triclinic P1 S1 Se3 Y1 (space group P1̄) / r2SCAN+rVV10 / one-dimensional rms displacement of Y atoms at 298 K 0.135 Å / one-dimensional rms displacement of P atoms at 298 K 0.123 Å / one-dimensional rms displacement of Se atoms at 298 K 0.139 Å / one-dimensional rms displacement of S atoms at 298 K 0.140 Å
monoclinic Bi4 La2 O9 (space group C2) / HSE06 / theoretical band-gap energy 2.51 eV
monoclinic S4 Sr1 Ta1 Tl1 (space group P2₁/m) / HSE06 / theoretical band-gap energy 3.35 eV
tetragonal As1 Nb1 O5 (space group P4/n) / r2SCAN / n-type DOS effective mass 1.2 mₑ / effective density of states at the conduction band edge at 300 K 3.2e+19 per cm³ / energy separation between the two lowest conduction bands 0.48 eV / valence-band hole effective mass 3.0 mₑ / density-of-states mass md* for holes 8.6 mₑ / valence band effective density of states Nv at 300 K 6.4e+20 per cm³
monoclinic B1 Ni2 (space group C2/m) / r2SCAN (remark: metallic, and in good metals electrons carry most of the heat) / electronic thermal conductivity κe at 300 K estimated using the Wiedemann-Franz law 86 W/m·K / B/G ratio 2.55 / speed of sound (longitudinal) 6.93 km s⁻¹ / transverse wave speed cT 3.51 km s⁻¹ / average sound velocity 3.94 km s⁻¹ / T_Debye 569 K / glass limit of κ_lat 1.8 W/m·K
C22H14N2 (space group P-1) / r2SCAN+rVV10 / elastic stiffness C11 25.6 GPa / elastic stiffness C12 7.7 GPa / elastic stiffness C13 22.5 GPa / elastic stiffness C22 11.8 GPa / elastic stiffness C23 2.9 GPa / elastic stiffness C33 41.9 GPa
trigonal Al3 Au1 Pt2 Zr3 (space group P31m), neutral Au-on-Al antisite, 54-atom simulation cell / r2SCAN+SOC / near-Fermi-level density of states (DOS, window half-width ≈ 0.4 eV) 0.508 states/eV per atom
Fm-3m ThGe(100) on P213 FeSi(100) / r2SCAN+rVV10 (remark: this method failed a lab check: work of separation) / ideal work of separation 3.36 J m⁻²